* In4AgPt3Sr2 (P-4m2, #115): r2SCAN meta-GGA hull distance 40 meV/atom, crystal binding energy relative to isolated atoms 4.00 eV atom⁻¹, total DOS at the Fermi energy 0.47 per eV per atom, unrenormalized Sommerfeld coefficient γ_0 11.1 mJ/(mol K²), crystallographic density D_x 9.25 g/cm^3, formation energy with SOC -0.673 eV atom⁻¹
* ZnPt3Ti2(100) (C2/m, #12), film thickness 4.1 Å: PBEsol+DMFT γ 15.798 mJ/(mol K²)
* niobium digermanide (NbGe2) (P6222, #180): r²SCAN, quasi-harmonic to first order, at constant pressure, with the electrons' part, if any heat capacity at constant pressure at room temperature (r2SCAN) 72.3 J/(mol K)
* GaZnAgSe3 (Cm, #8): r²SCAN+rVV10 S_vib at 50 K 40.8 J/(mol K), S_vib at 100 K 96.0 J/(mol K), S_vib at 200 K 180.0 J/(mol K), S_vib at 298 K 235.2 J/(mol K), S_vib at 600 K 337.2 J/(mol K), S_vib at 1000 K 412.8 J/(mol K)
* Rh3Ni (Pm-3m), (111) surface, 6.4 Å film: PBEsol+DMFT γ 57.44 mJ/(mol K²)
* β1-InMg3: r2SCAN meta-GGA hull distance 0.0 meV/atom, crystal binding energy relative to isolated atoms 2.00 eV atom⁻¹, total DOS at the Fermi energy 0.40 per eV per atom, unrenormalized Sommerfeld coefficient γ_0 3.76 mJ/(mol K²), crystallographic density D_x 3.51 g/cm^3
* AlCuCoNb (F-43m, #216): PET-OMAD-S (machine-learned potential) lowest zone-center optical phonon frequency (negative if imaginary) 114.4 cm-1, mean linear thermal expansivity at room temperature 11.73 10⁻⁶/K, Grüneisen parameter at room temperature 2.123, C_P(T = 300 K) 94.52 J/(mol K), entropy at 298.15 K 130.16 J/(mol K)
* Li2BaSrP2 (Imm2): PET-OMAD-S (machine-learned potential) mean linear thermal expansivity at room temperature 14.08 10⁻⁶/K, Grüneisen parameter at room temperature 1.058, C_P(T = 300 K) 137.82 J/(mol K), entropy at 298.15 K 191.04 J/(mol K)
* SnGaV6 (Amm2, #38): r2SCAN meta-GGA hull distance 30 meV/atom, crystal binding energy relative to isolated atoms 4.45 eV atom⁻¹, total DOS at the Fermi energy 0.72 per eV per atom, unrenormalized Sommerfeld coefficient γ_0 13.52 mJ/(mol K²), crystallographic density D_x 6.97 g/cm^3, formation energy with SOC -0.183 eV atom⁻¹
* SrSb (P-62m, #189): r²SCAN+rVV10 hull distance 0.0 meV/atom, crystal binding energy relative to isolated atoms 3.53 eV atom⁻¹, total DOS at the Fermi energy 0.03 per eV per atom, unrenormalized Sommerfeld coefficient γ_0 0.14 mJ/(mol K²), crystallographic density D_x 4.69 g/cm^3, formation energy with SOC -1.163 eV atom⁻¹
* CaV2O(PO4)2 (Pnma): r²SCAN+U S_vib at 50 K 13 J/(mol K), S_vib at 100 K 52 J/(mol K), S_vib at 200 K 143 J/(mol K), S_vib at 298 K 225 J/(mol K), S_vib at 600 K 416 J/(mol K), S_vib at 1000 K 578 J/(mol K)
* Sr2ZnP2 (Ibam): r²SCAN+rVV10 S_vib at 50 K 18.5 J/(mol K), S_vib at 100 K 59.0 J/(mol K), S_vib at 200 K 126.0 J/(mol K), S_vib at 298 K 171.5 J/(mol K), S_vib at 600 K 256.0 J/(mol K), S_vib at 1000 K 319.5 J/(mol K)
* TaV2Ga (P4/mmm): r2SCAN meta-GGA hull distance 42 meV/atom, crystal binding energy relative to isolated atoms 5.27 eV atom⁻¹, total DOS at the Fermi energy 0.30 per eV per atom, unrenormalized Sommerfeld coefficient γ_0 2.84 mJ/(mol K²), crystallographic density D_x 9.65 g/cm^3, formation energy with SOC -0.236 eV atom⁻¹
* Co3Sn2: r2SCAN meta-GGA excess volume relative to the pure elements -12.06 %, formation enthalpy ΔH_f 13.95 kJ/mol, formation energy relative to competing phases 18.60 kJ/mol
* Sc8MgS4 (I4/m, #87): r2SCAN meta-GGA hull distance 59 meV/atom, crystal binding energy relative to isolated atoms 4.77 eV atom⁻¹, total DOS at the Fermi energy 0.63 per eV per atom, unrenormalized Sommerfeld coefficient γ_0 19.1 mJ/(mol K²), crystallographic density D_x 3.11 g/cm^3
* BaMg2Au (Cmcm): r2SCAN meta-GGA hull distance 0.0 meV/atom, crystal binding energy relative to isolated atoms 2.70 eV atom⁻¹, total DOS at the Fermi energy 0.57 per eV per atom, unrenormalized Sommerfeld coefficient γ_0 5.36 mJ/(mol K²), crystallographic density D_x 5.58 g/cm^3, formation energy with SOC -0.495 eV atom⁻¹
* SnZnAu2Ba (I-4m2, #119): r2SCAN meta-GGA hull distance 44 meV/atom, crystal binding energy relative to isolated atoms 3.29 eV atom⁻¹, total DOS at the Fermi energy 0.42 per eV per atom, unrenormalized Sommerfeld coefficient γ_0 4.95 mJ/(mol K²), crystallographic density D_x 9.63 g/cm^3, formation energy with SOC -0.582 eV atom⁻¹
* Pd3ScLa (P21/c, #14): r2SCAN meta-GGA hull distance 61 meV/atom, crystal binding energy relative to isolated atoms 4.89 eV atom⁻¹, total DOS at the Fermi energy 0.51 per eV per atom, unrenormalized Sommerfeld coefficient γ_0 6.05 mJ/(mol K²), crystallographic density D_x 8.35 g/cm^3
* Ni7Ge (P-6m2, #187), +2.4% isotropic strain within the (0001) plane: PBEsol+DMFT γ 106.80 mJ/(mol K²)
* Al12Mg17 (I-43m, #217): r2SCAN meta-GGA hull distance 1 meV/atom, crystal binding energy relative to isolated atoms 2.51 eV atom⁻¹, total DOS at the Fermi energy 0.34 per eV per atom, unrenormalized Sommerfeld coefficient γ_0 23.2 mJ/(mol K²), crystallographic density D_x 2.14 g/cm^3
* Ga9Cu2La3 (Immm, #71): r2SCAN meta-GGA hull distance 84 meV/atom, crystal binding energy relative to isolated atoms 3.77 eV atom⁻¹, total DOS at the Fermi energy 0.43 per eV per atom, unrenormalized Sommerfeld coefficient γ_0 14.3 mJ/(mol K²), crystallographic density D_x 7.09 g/cm^3
* In3Cu7Y2 (P2/m, #10): r2SCAN meta-GGA hull distance 68 meV/atom, crystal binding energy relative to isolated atoms 3.81 eV atom⁻¹, total DOS at the Fermi energy 0.43 per eV per atom, unrenormalized Sommerfeld coefficient γ_0 12.1 mJ/(mol K²), crystallographic density D_x 7.78 g/cm^3
* amorphous Ge44In11Se26Te19: r²SCAN+rVV10 (remark: a learned potential made the glass) vibrational entropy at 300 K 5.10 k_B per atom, vibrational zero-point energy 23.8 meV/atom
* ZnCuZr (P-62m, #189): r2SCAN meta-GGA hull distance 4 meV/atom, crystal binding energy relative to isolated atoms 3.97 eV atom⁻¹, total DOS at the Fermi energy 0.70 per eV per atom, unrenormalized Sommerfeld coefficient γ_0 4.92 mJ/(mol K²), crystallographic density D_x 7.59 g/cm^3